DFT results

Task: estimate the PBEsol result for LaYbSe3 (Cmcm).
Answer: electron effective mass m* 0.55 m_e

Task: estimate the r²SCAN+rVV10 result for K(110) (Im3̄m) grown on GaSb(110) (F4̄3m) (remark: this method failed a lab check: work of separation).
Answer: work of interfacial separation 0.80 J/m2

Q: What does r²SCAN shifted to the HSE06 gap give for Ba₃Er₂O₅Cl₂ (I4/mmm)?
A: The refractive index for 589 nm light polarised normal to the c axis is 1.90 and the refractive index for 589 nm light polarised parallel to the c-axis is 1.91.

Q: What does vdW-DF-cx give for P_{Te} in CuCo₂Te₄ (I4₁/amd) (1 in every 16 substituted)?
A: The DOS near EF (about ±0.4 eV) is 0.486 states/eV per atom.

Task: estimate the HSE06 result for Na₂AgAlP₂ (Ibam).
Answer: computed electronic band gap 1.77 eV

Task: estimate the r²SCAN+SOC result for BiSbTe₂S (R3m) (remark: The undoped crystal's own electrons and holes change the coefficient by 10 μV/K or more up to 10¹⁸ per cm³ at 300 K, up to 10¹⁹ at 600 K and up to 10²⁰ at 900 K, and the second set's often at heavier doping and lower temperature too. Those values hang on the gap, and on giving electrons and holes the same relaxation time. r2SCAN usually makes a gap too narrow. HSE06 gives these bands a gap of 0.05 eV).
Answer: intrinsic S at T = 900 K (DOS scattering model) -71 μV/K

Q: What does r2SCAN give for Li_{Al} in Pt₂CuAl (P4/mmm) (12.5% Li-doped)?
A: The DOS near EF (about ±0.4 eV) is 0.246 states/eV per atom.

Task: estimate the r²SCAN+rVV10 result for lanthanum diselenide (P2₁/c) (600 K).
Answer: third-order force as a percentage of the second-order force for classical thermal displacements 23, four-phonon percentage of the total scattering rate of heat-carrying phonons 12 and tunnelling contribution as a percentage of thermal conductivity 16

Task: estimate the r²SCAN+rVV10 result for In₂SiO₅ (C2/c).
Answer: magnetization M 0.00 μ_B/atom

Task: estimate the r2SCAN result for SrNi₂Zn (R3m).
Answer: N(EF) 0.74 per eV per atom

Q: What does r²SCAN+U+rVV10 give for Fr3TiCl6 (C2/c)?
A: The magnetic polarization J is 0.031 T.

Task: estimate the HSE06 result for ordered Mg₀.₇₅Zn₀.₂₅O (Pm3̄m) (pressure: 20 GPa).
Answer: computed electronic band gap 4.80 eV